Calculated properties

r2SCAN with HSE06 band edges run on HfZrO4 (space group P21), Hf vacancy, at the defect's most favorable μ limit (remark: further charges may be stable) finished: formation energy for EF in the middle of the band gap = 2.24 eV
r2SCAN+rVV10 run on CuIn3Sb2Te2 (space group P-4m2), evaluated at temperature T = 300 K finished: force from third-order IFCs as % of that from second-order IFCs at classical thermal displacements = 20, four-phonon share of heat-carrying phonon scattering in per cent = 20, wave-like tunneling share of κL in percent = 1